orthorhombic B2NaPt2 (space group Fddd)
functional: PBE
unit cell volume: 609.2 Å³
number of atoms in the cell: 40

rhombohedral O12Tl6W (space group R-3)
functional: PET-OMAD-S (machine-learned potential)
unit cell volume (hexagonal axes): 774.6 Å³
number of atoms in the cell: 57

tetragonal AuCu5Pt2 (space group I4/mmm)
functional: r2SCAN
unit cell volume: 213.0 Å³
number of formula units Z: 2
volume per atom: 13.31 Å³

orthorhombic AlGaIn3P5 (space group C2221)
functional: PBEsol
remark: doubtful: it relaxed to a cell whose proportions differ from the given one's by over 8%
unit cell volume: 929.4 Å³
number of formula units Z: 4

monoclinic As14Ga10GeZn3 (space group C2)
functional: r2SCAN
unit cell volume: 1266 Å³
number of atoms in the cell: 56

monoclinic BiKSSe (space group Cm)
functional: PBEsol
unit cell volume (8 atoms): 245.9 Å³
volume per atom: 30.74 Å³

tetragonal Ba2F2FeO2 (space group I4/mmm)
functional: r2SCAN+rVV10
unit cell volume (Z = 2): 237.3 Å³

Cu2ZnPbS2Se2 (space group P1)
functional: r2SCAN
unit cell volume: 177.8 Å³
number of atoms in the cell: 8
volume per atom: 22.23 Å³

Zr2AgIn (space group P4/mmm)
functional: LDA
unit cell volume (4 atoms): 78.52 Å³

PuAs (space group Fm-3m)
functional: PBEsol
unit cell volume: 191.2 Å³
number of atoms in the cell: 8

orthorhombic Ag3AsSn6 (space group Pmc21)
functional: r2SCAN
unit cell volume (40 atoms): 962.0 Å³
volume per atom: 24.05 Å³

orthorhombic carborundum (space group Imm2)
functional: vdW-DF2
unit cell volume (Z = 6): 140.9 Å³

ZrFe4Co (space group R3m)
functional: r2SCAN
unit cell volume (hexagonal axes): 241.5 Å³
number of atoms in the cell: 18

Si5C3Ge2 (space group R3m)
functional: PBEsol
unit cell volume (hexagonal axes): 405.7 Å³
number of atoms in the cell: 30
volume per atom: 13.52 Å³

tetragonal C4Co4LuY3 (space group I-42m)
functional: MACE-MPA-0 (machine-learned potential)
unit cell volume (24 atoms): 358.7 Å³

Cd2HgS3 (space group Cmc21)
functional: r2SCAN
unit cell volume: 614.6 Å³
number of formula units Z: 4

tetragonal Cl5FRb2Tc (space group I4mm)
functional: r2SCAN+rVV10
unit cell volume: 464.4 Å³
number of formula units Z: 2

InN (space group F-43m)
functional: LDA
unit cell volume (8 atoms): 119.9 Å³

filled β-manganese Co2Mo3N
functional: r2SCAN
unit cell volume: 292.3 Å³
number of formula units Z: 4

tetragonal GeTi2 (space group P4/nmm)
functional: r2SCAN+rVV10
unit cell volume: 96.62 Å³
number of atoms in the cell: 6

monoclinic H2NaO2Rb (space group Pm)
functional: LDA
unit cell volume: 85.20 Å³
number of formula units Z: 1

tetragonal KSeTe (space group P41212)
functional: r2SCAN+rVV10
unit cell volume: 925.0 Å³
number of atoms in the cell: 24

orthorhombic Ni2PdZn8 (space group Cmmm)
functional: r2SCAN
unit cell volume (22 atoms): 301.6 Å³

monoclinic HfO4Sn (space group P21/c)
functional: PBEsol
unit cell volume: 148.3 Å³
number of formula units Z: 2